Computed values

Cu2 Ge2 Sr1 (space group I4/mmm); GGA-PBEsol; unit-cell volume 181.1 Å³; number of atoms in the cell 10
AuInSSe (space group R3m); GGA-PBEsol; cell volume V (hexagonal axes, 12 atoms) 243.8 Å³